DFT results

r2SCAN+U run on SmIG (Sm3Fe5O12) finished: K_0 = 164 GPa
DFT (r2SCAN) run on intermetallic Y5Sc (#38) finished: K_0 = 43 GPa
GFN1-xTB (tight binding) run on SnSi2Ge3 (#8) finished: K_0 = 74 GPa
hybrid DFT (HSE06) run on intermetallic Sc4CoAu2Ga (#166) finished: K_0 = 107 GPa
DFT (r2SCAN) run on BaLa2HfO6 (barium lanthanum hafnium oxide) (#146) finished: K_0 = 106 GPa
PET-OMat-S (machine-learned potential) run on In5AlP5Sb (#156) finished: K_0 = 55 GPa
DFT (r2SCAN) run on intermetallic Sc3TiCo4 (#123) finished: K_0 = 114 GPa
DFT (r2SCAN) run on intermetallic Sr2Ag4Zn5 (#69) finished: K_0 = 60 GPa
DFT-PBEsol run on intermetallic CoNi12Au3 (#123) finished: K_0 = 217 GPa
r2SCAN+rVV10 run on Sb(TeO3)Cl (Pnma) finished: K_0 = 35 GPa
DFT (r2SCAN) run on Rh2SbTe3 (#6) finished: K_0 = 105 GPa
MACE-MPA-0 (machine-learned potential) run on BaIrNiAs2 (I-4m2) finished: K_0 = 64 GPa
DFT (r2SCAN) run on intermetallic Ti3Co2Ir (#164) finished: K_0 = 188 GPa
rVV10 run on Ag2TeI6 (#162) finished: K_0 = 19 GPa
DFT (r2SCAN) run on Mg11HgB18O39 (#156) finished: K_0 = 181 GPa
DFT (r2SCAN) run on Sc2FeCo5B2 (scandium iron cobalt boride) (#127) finished: K_0 = 191 GPa